Calculated properties

Ge3TeSe2 [P21/m], holes; r2SCAN + spin-orbit coupling (remark: The undoped crystal's own electrons and holes change the coefficient by 10 μV/K or more up to 10¹⁸ per cm³ at 300 K, up to 10¹⁹ at 600 K and up to 10²⁰ at 900 K, and the second set's often at heavier doping and lower temperature too. Those values, of which some even have their sign reversed, hang on the gap, and on giving electrons and holes the same relaxation time. r2SCAN usually makes a gap too narrow. HSE06 gives these bands a gap of 0.42 eV); Seebeck coefficient S at T = 900 K and doping concentration 1e+18 cm⁻³: -111 μV/K; Seebeck coefficient S at T = 900 K and doping concentration 1e+20 cm⁻³: 159 μV/K; Seebeck coefficient S at T = 900 K and doping concentration 1e+21 cm⁻³: 63 μV/K
BaCuBi [P63/mmc], electrons; r2SCAN + spin-orbit coupling (remark: The undoped crystal's own electrons and holes change the coefficient by 10 μV/K or more up to 10²⁰ per cm³ at 300 K, up to 10²¹ at 600 K and up to 10²¹ at 900 K, and the second set's often at heavier doping and lower temperature too. Those values hang on the overlap, and on giving electrons and holes the same relaxation time. r2SCAN can close a real gap); Seebeck coefficient S at T = 900 K and doping concentration 1e+18 cm⁻³: -18 μV/K; Seebeck coefficient S at T = 900 K and doping concentration 1e+19 cm⁻³: -21 μV/K; Seebeck coefficient S at T = 900 K and doping concentration 1e+20 cm⁻³: -48 μV/K; Seebeck coefficient S at T = 900 K and doping concentration 1e+21 cm⁻³: -113 μV/K
L12 scandium trialuminide, electrons in the conduction band; HSE06 + spin-orbit coupling; Seebeck coefficient S at T = 900 K and doping concentration 1e+18 cm⁻³: 2 μV/K; Seebeck coefficient S at T = 900 K and doping concentration 1e+19 cm⁻³: 2 μV/K; Seebeck coefficient S at T = 900 K and doping concentration 1e+20 cm⁻³: 2 μV/K; Seebeck coefficient S at T = 900 K and doping concentration 1e+21 cm⁻³: 3 μV/K
monoclinic YAgSn2Se4 [No. 10], electrons in the conduction band; r2SCAN + spin-orbit coupling (remark: The undoped crystal's own electrons and holes change the coefficient by 10 μV/K or more up to 10¹⁸ per cm³ at 600 K and up to 10¹⁹ at 900 K, and the second set's often at heavier doping and lower temperature too. Those values, of which some even have their sign reversed, hang on the gap, and on giving electrons and holes the same relaxation time. r2SCAN usually makes a gap too narrow. HSE06 gives these bands a gap of 0.90 eV); Seebeck coefficient S at T = 900 K and doping concentration 1e+18 cm⁻³: 16 μV/K; Seebeck coefficient S at T = 900 K and doping concentration 1e+19 cm⁻³: -368 μV/K; Seebeck coefficient S at T = 900 K and doping concentration 1e+20 cm⁻³: -313 μV/K; Seebeck coefficient S at T = 900 K and doping concentration 1e+21 cm⁻³: -139 μV/K
orthorhombic Ag2InF5 [No. 63], p-type conduction; r2SCAN + spin-orbit coupling (remark: The undoped crystal's own electrons and holes change the coefficient by 10 μV/K or more up to 10¹⁸ per cm³ at 900 K, and the second set's often at heavier doping and lower temperature too. Those values hang on the gap, and on giving electrons and holes the same relaxation time. r2SCAN usually makes a gap too narrow. HSE06 gives these bands a gap of 2.95 eV; The holes are so heavy that they may hop rather than move in bands, which the calculation assumes); Seebeck coefficient S at T = 900 K and doping concentration 1e+18 cm⁻³: 797 μV/K; Seebeck coefficient S at T = 900 K and doping concentration 1e+19 cm⁻³: 618 μV/K; Seebeck coefficient S at T = 900 K and doping concentration 1e+20 cm⁻³: 420 μV/K; Seebeck coefficient S at T = 900 K and doping concentration 1e+21 cm⁻³: 222 μV/K
LiGaAs2O7 [C2], holes; HSE06 + spin-orbit coupling; Seebeck coefficient S at T = 900 K and doping concentration 1e+18 cm⁻³: 840 μV/K; Seebeck coefficient S at T = 900 K and doping concentration 1e+19 cm⁻³: 641 μV/K; Seebeck coefficient S at T = 900 K and doping concentration 1e+20 cm⁻³: 443 μV/K; Seebeck coefficient S at T = 900 K and doping concentration 1e+21 cm⁻³: 247 μV/K
KBaPO4 [Pnma], electrons; HSE06 + spin-orbit coupling; Seebeck coefficient S at T = 900 K and doping concentration 1e+18 cm⁻³: -542 μV/K; Seebeck coefficient S at T = 900 K and doping concentration 1e+19 cm⁻³: -345 μV/K; Seebeck coefficient S at T = 900 K and doping concentration 1e+20 cm⁻³: -162 μV/K
rhombohedral AgAuF6 [No. 148], p-type conduction; HSE06 + spin-orbit coupling; Seebeck coefficient S at T = 900 K and doping concentration 1e+18 cm⁻³: 779 μV/K; Seebeck coefficient S at T = 900 K and doping concentration 1e+19 cm⁻³: 614 μV/K; Seebeck coefficient S at T = 900 K and doping concentration 1e+20 cm⁻³: 416 μV/K; Seebeck coefficient S at T = 900 K and doping concentration 1e+21 cm⁻³: 218 μV/K